Simulation summary

## tetragonal MgGaAlSe4 (No. 82), valence-band holes
r²SCAN + SOC results
900 K Seebeck coefficient when doped to 1e+18 carriers per cubic centimeter: 761 μV/K
900 K Seebeck coefficient when doped to 1e+19 carriers per cubic centimeter: 563 μV/K
900 K Seebeck coefficient when doped to 1e+20 carriers per cubic centimeter: 367 μV/K
900 K Seebeck coefficient when doped to 1e+21 carriers per cubic centimeter: 183 μV/K

## orthorhombic ZnGaAlO4 (No. 63)
DFT (r2SCAN) results
bulk modulus: 193 GPa